C16H10Se4 (space group P21/c) by r2SCAN+rVV10 => energy separation between the two highest valence bands 0.00 eV
C9H11FN2O5 (space group P2_1) by r2SCAN+rVV10 => energy separation between the two highest valence bands 0.00 eV
YS2 (yttrium disulfide) (space group Pnma) by r2SCAN => energy separation between the two highest valence bands 0.00 eV
NbI2Br2 (space group Immm) by r2SCAN+rVV10 => energy separation between the two highest valence bands 0.21 eV
Li3YSc2Se6 (space group C2/m) by r2SCAN => energy separation between the two highest valence bands 0.00 eV
RbInI2 (space group R-3m) by r2SCAN+rVV10 => energy separation between the two highest valence bands 1.09 eV
Cs2SnBrCl3 (space group I4mm) by r2SCAN+rVV10 => energy separation between the two highest valence bands 2.50 eV
RbK2In3F12 (space group R-3m) by r2SCAN => energy separation between the two highest valence bands 0.00 eV
C11H17F3N2O2 (space group P-1) by r2SCAN+rVV10 => energy separation between the two highest valence bands 0.16 eV
Na2CaCeBr8 (space group P2/m) by r2SCAN+rVV10 => energy separation between the two highest valence bands 0.28 eV
Rb2Mg2O3 (space group P21/c) by r2SCAN => energy separation between the two highest valence bands 0.00 eV
CaZn3O4 (space group Cm) by r2SCAN => energy separation between the two highest valence bands 0.00 eV
K2LiBP2O8 (space group P2_1/c) by r2SCAN => energy separation between the two highest valence bands 0.00 eV
Ag6Si2O7 (silver pyrosilicate) (space group C2/m) by r2SCAN => energy separation between the two highest valence bands 0.11 eV
Cs3As2Br9 (cesium arsenic bromide) (space group P-3m1) by r2SCAN+rVV10 => energy separation between the two highest valence bands 0.53 eV
Ho4Zr3O12 (space group P-1) by r2SCAN => energy separation between the two highest valence bands 0.00 eV
gamma0-lithium zinc silicate by r2SCAN => energy separation between the two highest valence bands 0.00 eV
Tl4Cd3F10 (space group I4/mmm) by r2SCAN => energy separation between the two highest valence bands 0.00 eV
PtTe2S6 (space group C2/m) by r2SCAN+rVV10 => energy separation between the two highest valence bands 0.44 eV
MgSn2O5 (space group Cmcm) by r2SCAN => energy separation between the two highest valence bands 0.14 eV
C5H7Cl3N2O (space group P2_1/c) by r2SCAN+rVV10 => energy separation between the two highest valence bands 0.00 eV
C10H6N6O3 (space group P-1) by r2SCAN+rVV10 => energy separation between the two highest valence bands 0.02 eV
BiAuS2 (space group Cm) by r2SCAN+rVV10 => energy separation between the two highest valence bands 0.03 eV
Ca8As5Cl (space group I-4) by r2SCAN+rVV10 => energy separation between the two highest valence bands 0.00 eV